According to r²SCAN, CaY₂Se₃ (No. 71) has an Y 4d PDOS per atom integrated over occupied states of 2.2, a Se 4p PDOS per atom integrated over occupied states of 4.9 and a DOS-weighted average of E − EF over occupied Se 4p states of -5.03 eV.
According to r²SCAN+rVV10, Ba₂ZnBiP (No. 11) has a single-axis rms displacement u_rms (Ba, 0 K) of 0.043 Å, a single-axis rms displacement u_rms (Zn, 0 K) of 0.050 Å, a single-axis rms displacement u_rms (Bi, 0 K) of 0.038 Å and a single-axis rms displacement u_rms (P, 0 K) of 0.055 Å.
According to PBEsol, TiSnSe4 (P2221) has an incompressibility of 15 GPa.
According to r²SCAN+U, Co₃Sb(PO₄)₄ (No. 6) has an incompressibility of 57 GPa.
According to MACE-MPA-0 (machine-learned potential), La₂CaAl (No. 99) has a min. optical phonon freq. at Γ (imag. as negative) of 56.23 cm⁻¹.
At the r²SCAN level, Mn₈Co (No. 139) shows a calculated bandgap of 0.0 eV.
According to r²SCAN+U, Cu₄VO₄ (No. 15) has a mass per unit volume of 5.95 g cm⁻³ and an energy relative to competing phases of 59 meV per atom.
According to r²SCAN, HfSnO₄ (No. 31) has an incompressibility of 206 GPa.
According to r²SCAN+rVV10, C14H9ClN2O2 (P21) has a N 2p PDOS per atom integrated over occupied states of 3.5, a nitrogen 2p band centre (filled states only, valence band top at zero) of -4.02 eV, a Cl 3p PDOS per atom integrated over occupied states of 5.1 and a chlorine 3p band centre (filled states only, valence band top at zero) of -2.98 eV.
At the SG4 level, Cs2TaOBr5 (I4mm) (at 6 GPa) shows a calculated lowest direct band-gap energy E_dir of 1.456 eV.
At the r²SCAN+U level, the CrHfSbO₆(2-1-14) surface (No. 163) shows a surface energy γ of 1.6 J m⁻².
According to r²SCAN, NaTi₂Cl₆ (No. 162) (remark: the magnetic order is undecided) has a magnetization M of 0.3 μB/atom.